Calculated properties

- rhombohedral TlAgMnSnCl6 [R3]: HSE06 highest spin moment of any atom 4.565 μ_B, 50th-percentile optical transition energy 8.121 eV
- cubic CaSiO3 perovskite [Pm-3m], Co substituting for Ca, 25% Co: AM05 (remark: doubtful: the cell's symmetry or starting geometry may have kept it from a lower structure) highest spin moment of any atom 2.611 μ_B
- monoclinic CaMnS2O8 [C2/m]: optB88-vdW highest spin moment of any atom 4.506 μ_B
- LaCmCl6 [P-6]: PBEsol highest spin moment of any atom 6.728 μ_B
- rhombohedral NiSnF6 [R-3]: HSEsol highest spin moment of any atom 1.803 μ_B
- NiAgCu2 [R3m]: LDA (remark: doubtful) highest spin moment of any atom 0.000 μ_B
- cubic Ni4SnSiO8 [F-43m]: PBEsol highest spin moment of any atom 1.557 μ_B
- rhombohedral CoPt4 [R-3m], all spins aligned parallel: SOGGA highest spin moment of any atom 1.949 μ_B
- monoclinic Co2PdCu2 [C2/m], all spins aligned parallel: OFR2 highest spin moment of any atom 1.729 μ_B
- orthorhombic CoIn2 [Fddd], (100) facet, t_film = 6.4 Å: HSE06 highest spin moment of any atom 1.895 μ_B
- trigonal Mn2RuC6N6 [P-31m]: r²SCAN+rVV10 highest spin moment of any atom 4.390 μ_B
- trigonal Ta2WVTe8 [P3m1], biaxial ε∥ = -0.8%, (0001) plane: HSE06 highest spin moment of any atom 1.476 μ_B
- cubic Cs2RuCl6 [Fm-3m]: PBEsol+SOC highest spin moment of any atom 1.391 μ_B, largest magnitude of the atomic orbital moment μL 0.303 μ_B
- ZnMn2SnO6 [R3]: r²SCAN+rVV10 highest spin moment of any atom 4.043 μ_B
- orthorhombic SrZrO3 [Pnma], O-site C (site 1 of 2), substitution level 1/24: r2SCAN (remark: doubtful: two programs disagree under PBEsol) highest spin moment of any atom 1.173 μ_B
- monoclinic Gd3CuAg2O6 [C2/m]: DD-RSH-CAM highest spin moment of any atom 6.981 μ_B
- LiNbO2 [P63/mmc], W substituting for Li, 1 in 8: r2SCAN (remark: doubtful: differences from other cells or methods may come from unequal k-meshes, smearings or other settings) highest spin moment of any atom 0.782 μ_B
- tetragonal FeTaO4 [I-4m2], biaxial ε∥ = -1.2%, (001) plane: r2SCAN (remark: doubtful: the result may have an error that comes from the set-up or the analysis) highest spin moment of any atom 3.936 μ_B; vs expt.: unstrained FeTaO4 (P42/mnm): ordered moment 2.96 μB (for Fe, 77 K)
- cubic ZnZrIrNi [F-43m], at the lattice parameters of MgZrIrNi: BLYP+SOC (remark: doubtful) highest spin moment of any atom 0.000 μ_B
- tetragonal Ca2NiN2 [I4/mmm], Ni-site Pd, substitution level 1/6: r²SCAN+rVV10 highest spin moment of any atom 1.127 μ_B
- TaMoS2Te2 [P3m1]: HISS highest spin moment of any atom 0.516 μ_B
- cubic Mo3Fe [Pm-3n], at the lattice parameters of V3Fe: HSE06 highest spin moment of any atom 2.590 μ_B, Hill-averaged Poisson ratio 0.344, longitudinal wave velocity of the polycrystalline aggregate 8.062 km s⁻¹, polycrystalline shear wave velocity 3.926 km s⁻¹, elastic-constant Debye temperature TD 573.4 K
- orthorhombic CoMnO2F2 [Cmmm], at the lattice parameters of CrMnO2F2: r²SCAN+rVV10 highest spin moment of any atom 3.522 μ_B
- trigonal MnHgS2 [P3m1]: HISS highest spin moment of any atom 4.580 μ_B